DFT results

crystal	symmetry	theory	result
BaCdTe2	P6_3mc	r²SCAN	unit cell volume 323.8 Å³; number of atoms in the cell 8
ScHfNiSi2	C2/m	r²SCAN	unit cell volume 313.4 Å³; number of formula units Z 4; volume per atom 15.67 Å³